The Cd vacancy in Mg2Cd2Te3Se (C2, no. 5) (in the growth that favours it most) was studied in r2SCAN+rVV10 with HSE06 band edges (remark: further charges may be stable), where its formation energy at the VBM for charge state +3 equals 1.60 eV, its formation energy at the VBM for charge state +2 equals 1.35 eV, its formation energy at the VBM for charge state 0 equals 2.29 eV, its formation energy at the VBM for charge state -1 equals 2.72 eV and its formation energy at the VBM for charge state -2 equals 3.98 eV. O on N's site in Sr2NbN3 (C2/c) (site 8f at 0.17 0.34 0.37, in the growth that favours it most) was studied in r2SCAN with HSE06 band edges, where its formation energy at the VBM for charge state +1 equals -1.68 eV and its formation energy at the VBM for charge state -1 equals 3.93 eV.